First-principles data

Q: What does r²SCAN give for Pd5Pt6Zn in Immm?
A: The electrons per atom (filled shells, Pd 4d) is 9.3, the band centre from the Fermi level (filled shells, Pd 4d) is -2.81 eV, the electrons per atom (filled shells, Pt 5d) is 9.0, the band centre from the Fermi level (filled shells, Pt 5d) is -3.12 eV, the electrons per atom (filled shells, Zn 3d) is 10 and the band centre from the Fermi level (filled shells, Zn 3d) is -7.11 eV.

Q: What does r2SCAN+rVV10 give for BaEuI$_2$F$_2$ in P4mm, tetragonal?
A: The electrons per atom (filled shells, I 5p) is 5.5, the band centre from the valence band top (filled shells, I 5p) is -4.01 eV, the electrons per atom (filled shells, F 2p) is 5.6 and the band centre from the valence band top (filled shells, F 2p) is -7.01 eV.

Q: What does r²SCAN give for Cu$_6$Hg$_3$Sb$_4$S$_{12}$ in R3, rhombohedral?
A: The electrons per atom (filled shells, Cu 3d) is 9.7, the band centre from the valence band top (filled shells, Cu 3d) is -2.06 eV, the electrons per atom (filled shells, Hg 5d) is 10, the band centre from the valence band top (filled shells, Hg 5d) is -7.52 eV, the electrons per atom (filled shells, Sb 5s) is 1.8 and the band centre from the valence band top (filled shells, Sb 5s) is -9.53 eV.

Task: estimate the r²SCAN result for NiGeAs in Pmn21.
Answer: electrons per atom (filled shells, As 4s) 1.7, band centre from the Fermi level (filled shells, As 4s) -11.22 eV, electrons per atom (filled shells, As 4p) 3.5 and band centre from the Fermi level (filled shells, As 4p) -3.79 eV

Q: What does r²SCAN give for Y$_2$Ir$_3$CuP$_4$ in P$\bar{4}$m2, tetragonal?
A: The electrons per atom (filled shells, Y 4d) is 2.2, the band centre from the Fermi level (filled shells, Y 4d) is -3.16 eV, the electrons per atom (filled shells, Ir 5d) is 7.9, the band centre from the Fermi level (filled shells, Ir 5d) is -3.80 eV, the electrons per atom (filled shells, Cu 3d) is 9.7 and the band centre from the Fermi level (filled shells, Cu 3d) is -3.60 eV.

Task: estimate the r²SCAN result for ScCo$_2$IrB in P4/mmm, tetragonal.
Answer: electrons per atom (filled shells, Sc 3d) 1.8, band centre from the Fermi level (filled shells, Sc 3d) -2.78 eV, electrons per atom (filled shells, Co 3d) 7.8, band centre from the Fermi level (filled shells, Co 3d) -2.33 eV, electrons per atom (filled shells, Ir 5d) 8.0 and band centre from the Fermi level (filled shells, Ir 5d) -3.64 eV

Task: estimate the r²SCAN result for PbLuAuS$_3$ in Cmcm, orthorhombic.
Answer: electrons per atom (filled shells, Au 5d) 9.5, band centre from the valence band top (filled shells, Au 5d) -3.74 eV, electrons per atom (filled shells, S 3p) 4.7 and band centre from the valence band top (filled shells, S 3p) -2.59 eV

Task: estimate the r²SCAN result for PrNHCl in P6$_3$mc, hexagonal.
Answer: electrons per atom (filled shells, Cl 3p) 5.5 and band centre from the valence band top (filled shells, Cl 3p) -3.08 eV

Task: estimate the r2SCAN+U result for ferrous selenate in Pnma, orthorhombic.
Answer: electrons per atom (filled shells, Fe 3d) 6.1, band centre from the valence band top (filled shells, Fe 3d) -3.19 eV, electrons per atom (filled shells, Se 4p) 1.4, band centre from the valence band top (filled shells, Se 4p) -7.27 eV, electrons per atom (filled shells, O 2p) 4.9 and band centre from the valence band top (filled shells, O 2p) -4.21 eV

Task: estimate the r²SCAN result for Li$_2$Ba$_2$CeS$_5$ in C2/m, monoclinic.
Answer: electrons per atom (filled shells, Ba 5p) 6.0, band centre from the valence band top (filled shells, Ba 5p) -11.69 eV, electrons per atom (filled shells, Ce 5d) 2.2, electrons per atom (filled shells, Ce 4f) 1.0, band centre from the valence band top (filled shells, Ce 4f) -0.69 eV and electrons per atom (filled shells, S 3p) 5.1

Q: What does r2SCAN+rVV10 give for TlGeBr3 in Pnma?
A: The electrons per atom (filled shells, Br 4p) is 5.3 and the band centre from the valence band top (filled shells, Br 4p) is -2.24 eV.

Q: What does r2SCAN+rVV10 give for Cs3La2TbSe6 in C2/m?
A: The electrons per atom (filled shells, Se 4p) is 4.9 and the band centre from the valence band top (filled shells, Se 4p) is -1.14 eV.